Simulation summary

Calculations on AgKS in P6₃/mmc, No. 194 with r²SCAN yield a conventional cell volume of 148.8 Å³ and a number of atoms in the cell of 6.

Calculations on SnSi4Ge2C in Cm with PET-OMat-S (machine-learned potential) yield a conventional cell volume (Z = 2) of 312.6 Å³.

With r²SCAN, we obtain for AcO₄Pa in C2/c, No. 15 a conventional cell volume of 367.9 Å³ and a number of formula units Z of 4.

With HSE, we obtain for Al₂CFe₂La₂ in C2/m, No. 12 a conventional cell volume of 266.3 Å³ and a number of atoms in the cell of 14.